Simulation summary

We ran r²SCAN on hexagonal NiTm2As2 [P63/mmc, hexagonal] and found that its unscreened plasma energy of free electrons is 2.14 eV, its least unscreened plasma energy over polarisations is 1.72 eV, its lowest plasmon is 0.57 eV, its width of clear window above plasmon is 0.00 eV, its sunlight absorbed by an opaque piece is 57 % and its daylight through a 10 nm film is 36 %.
When tetragonal AlMn5W2B2 [P4/mbm, tetragonal] is calculated with r²SCAN, the sizes of spin moments (with spin-orbit coupling, W) is 0.34 μB and the net spin moment (with spin-orbit coupling) is 7.23 μB per formula unit.
When trigonal Rh2Co [P-3m1, trigonal] is calculated with r²SCAN, the net moment is 0.00 μB/atom.
When a (010)-oriented monoclinic Ag2Cr2SbS6 surface [C2/m, monoclinic] (10.7 Å thick film) is calculated with GGA-PBEsol, the net moment is 0.45 μB/atom.
We ran r2SCAN+rVV10 on cubic PtIn2(110) on top of monoclinic Cu2SiS3(010) and found that its shortest distance across is 2.38 Å and its interface dipole is -0.50 eV.
When cubic SnLa3 [Pm-3m, cubic] is calculated with r²SCAN, the shear modulus is 25 GPa and the Young's modulus is 62 GPa.
We ran r2SCAN+U on graftonite Fe3(PO4)2 [P21/c] and found that its Curie Weiss temperature is -30 K.
We ran r²SCAN on NiAs-type titanium(II) sulfide and found that its superconducting gap is 0.42 meV, its gap spread is 66 %, its London penetration depth is 73 nm, its coherence length is 88 nm, its Sommerfeld coefficient with phonon enhancement is 6.3 mJ/(K² mol of formula units) and its states of both spins at Fermi level is 0.86 per eV per atom.
When a fluorine dopant on a tellurium site (FTe) in monoclinic Cd3Te2Se [Cc, monoclinic] (4a site (0.38, 0.25, 0.64), most favorable growth conditions for the defect) is calculated with r2SCAN+rVV10 with HSE06 band edges, the formation energy with Fermi level at valence band top (charge +1) is 0.38 eV and the formation energy with Fermi level at valence band top (charge -1) is 2.86 eV.
When tetragonal In2Se5 [I4/m, tetragonal] (for T = 600 K) is calculated with r2SCAN+rVV10, the lattice thermal conductivity within one 100 nm grain (a) is 0.83 W/(m K), the lattice thermal conductivity within one 100 nm grain (b) is 0.83 W/(m K) and the lattice thermal conductivity within one 100 nm grain (c) is 1.1 W/(m K).
We ran GGA-PBEsol on orthorhombic CoTa15 [Cmmm, orthorhombic] and found that its density is 16.76 g/cm³, its mean distance to the nearest neighbour is 2.781 Å, its lattice constant a is 6.507 Å, its lattice constant b is 9.235 Å, its lattice constant c is 9.147 Å and its mean distance from the Ta site to its 8 nearest neighbours is 2.818 Å.
We ran r2SCAN+U on orthorhombic CrAg2F5 [Immm, orthorhombic] and found that its elastic constant (C11) is 214 GPa, its elastic constant (C12) is 73.0 GPa, its elastic constant (C13) is 36.2 GPa, its elastic constant (C22) is 109 GPa, its elastic constant (C23) is 34.8 GPa and its elastic constant (C33) is 82.1 GPa.
We ran r²SCAN on EuCu4Ga [Cmmm] and found that its nearest neighbours (Cu–Cu) is 2.52 Å, its nearest neighbours (Cu–Ga) is 2.53 Å and its nearest neighbours (Eu–Cu) is 2.95 Å.
We ran r²SCAN on trigonal Ir5Ru7 [P3m1, trigonal] and found that its lattice constant a is 2.717 Å and its lattice constant c is 25.90 Å.
When C7H6N2 [P21] is calculated with r2SCAN+rVV10, the electron mass (at 8° from the normal to the bc plane) is 2.1 m_e, the electron mass (at 8° from c) is 5.0 m_e and the electron mass (along b) is 8.9 m_e.
We ran SG4 on orthorhombic AuTa [Cmme, orthorhombic] and found that its energy of formation is -0.12 eV/atom.